First-principles data

Task: estimate the hybrid DFT (HSE06) result for a fluorine-for-oxygen substitution neighboring a fluorine-for-oxygen substitution in wurtzite zinc monoxide [P63mc].
Answer: complex binding energy (positive means attraction) for Fermi level at the valence band maximum -0.49 eV, complex binding energy (positive means attraction) for Fermi level in the middle of the gap -0.49 eV, complex binding energy (positive means attraction) for Fermi level at the conduction band minimum -0.49 eV and complex binding energy (positive means attraction) for neutral defects -0.49 eV

Task: estimate the r2SCAN with HSE06 band edges result for a chlorine-for-oxygen substitution in Mo2O4(P2O7) [Pnma] (4c site at fractional coordinates (0.05, 0.25, 0.08), growth optimized for forming this defect).
Answer: defect formation energy E^f for a mid-gap Fermi level 0.61 eV